Simulation summary

- CdNi2O4 (I41/a): PET-OMat-S (machine-learned potential) unit cell volume (28 atoms) 320.6 Å³
- Li5GeAs3 (C2/c): r2SCAN volume of the conventional unit cell 659.5 Å³, number of atoms in the cell 36